First-principles data

compound  symmetry  case  theory  result  lab value
Na2Se3Ti  No. 12  -  r2SCAN+rVV10  ρ 4.15 g/cm3; formation energy ΔEcp relative to the most competing phases -23 meV per atom; crystal binding energy relative to isolated atoms 3.90 eV/atom  -
NiSi2  Fm-3m  -1% biaxial strain in the (001) plane  r²SCAN  ρ 4.922 g/cm3; mean NN distance 2.326 angstrom; shortest center-to-vertex distance in the Ni coordination polyhedron 2.326 angstrom; distance from Ni to its farthest first-shell neighbor 2.326 angstrom; relative change in the (001) interplanar spacing 1.357 %  unstrained NiSi2 (cubic, Fm-3m): density 4.89 g/cm³
BaAg2Au3  Cmcm  -  r²SCAN  ρ 11.01 g/cm3; formation energy ΔEcp relative to the most competing phases 39 meV per atom; crystal binding energy relative to isolated atoms 3.41 eV/atom; DOS at EF 0.34 per eV per atom  -
Ba3Be4O17Pb2Ti4  No. 5  -  r²SCAN  ρ 6.20 g/cm3; formation energy ΔEcp relative to the most competing phases 63 meV per atom; crystal binding energy relative to isolated atoms 6.07 eV/atom  -